{"formula": "Sr12Sn4OS15", "sg": "#217", "xc": "HSE06", "calculated energy gap [eV]": 1.5}
{"formula": "V2Pt3Zn", "sg": "P4/mmm", "case": "+1.5% uniaxial strain along [001]", "xc": "HSE06", "remark": "without LO-TO splitting", "top zone-centre optical mode [cm-1]": 309}